Within r²SCAN+rVV10, Sm2Te3 (samarium telluride) (Pnma, orthorhombic) is found to have a bulk modulus of 57 GPa.
Within HSE06 hybrid DFT, Lu2GeSe (R-3m, rhombohedral) (constrained to the Lu2SiSe lattice) is found to have a bulk modulus of 74 GPa.
Ti3ZnN (titanium zinc nitride) (Pm-3m, cubic) was studied in DFT (PBEsol), where its bulk modulus equals 176 GPa.
Within r²SCAN+rVV10, Mg2Al2Te2S3 (P-3m1) is found to have a bulk modulus of 36 GPa.
Within r2SCAN meta-GGA, YbCuO2 (ytterbium copper oxide) (P4/mmm, tetragonal) is found to have a bulk modulus of 154 GPa.
Within SevenNet-0 (machine-learned potential), Y2ZnGeO6 (R3, rhombohedral) is found to have a bulk modulus of 115 GPa.
Within r²SCAN+rVV10, Sr2Cd2SbAsF2 (Pmma) is found to have a bulk modulus of 52 GPa.
Within DFT (PBEsol), CdGaAlSeS2Te (P1) is found to have a bulk modulus of 38 GPa.
Within r2SCAN meta-GGA, intermetallic Nb2Fe3Co (R-3m, rhombohedral) is found to have a bulk modulus of 176 GPa.
YIr2P (yttrium iridium phosphide) (I41/amd, tetragonal) was studied in r2SCAN meta-GGA, where its bulk modulus equals 199 GPa.
Within r2SCAN meta-GGA, Hf3V2Ga6 (Pmmn) is found to have a bulk modulus of 123 GPa.
Ca2LaGe4 (calcium lanthanum germanide) (Immm, orthorhombic) was studied in r2SCAN meta-GGA, where its bulk modulus equals 58 GPa.